Simulation summary

1. ilmenite-type KSbO3: a thermal average over PBEsol's bands (fitted to HSE06's) valence-band conductivity effective mass based on HSE06 bands 7.495 m₀
2. CdI2-type SiS2 (P-3m1): a thermal average over PBEsol's bands (fitted to HSE06's, with spin-orbit coupling) valence-band conductivity effective mass based on HSE06 bands 0.867 m₀